{"formula": "Sr₆Pt(CN₂)₂N₃", "sg": "P2₁2₁2", "case": "(110) facet, top layer 2 Sr, then N, C, Sr, N, 2 N, N, Sr, C, N, 2 Sr, Sr, N, Sr, N and N, from the bulk band edges", "xc": "r2SCAN", "surface ionization potential [eV]": 2.52}
{"formula": "AgInSeS", "sg": "Cc", "case": "(010) facet, top layer Ag, then InSeS, from the bulk band edges", "xc": "HSE06", "surface ionization potential [eV]": 6.16}
{"formula": "BaSO4", "sg": "Pnma", "case": "(001) surface, 3.6 Å film", "xc": "LDA", "surface ionization potential [eV]": 6.24}
{"formula": "trilithium niobate", "sg": "I4/mmm", "case": "(100) facet, slab thickness = 10.2 Å", "xc": "r²SCAN+D3(BJ)", "surface ionization potential [eV]": 6.40}
{"formula": "Sr₅H₂Si₂O₈", "sg": "P2₁/c", "case": "(001) facet", "xc": "r2SCAN", "surface ionization potential [eV]": 4.65}
{"formula": "cesium diiodobromide", "sg": "Pnma", "case": "(010) facet, slab thickness = 13.1 Å", "xc": "HSE06", "surface ionization potential [eV]": 6.48}
{"formula": "Ga2SiS", "sg": "I-42d", "case": "(110) surface, 11.7 Å film", "xc": "HSE06", "surface ionization potential [eV]": 5.53}
{"formula": "manganese aluminum fluoride (MnAlF₅)", "sg": "Cmcm", "case": "(110) facet, top layer 2 F, then Al, from the bulk band edges", "xc": "HSE06", "surface ionization potential [eV]": 7.81}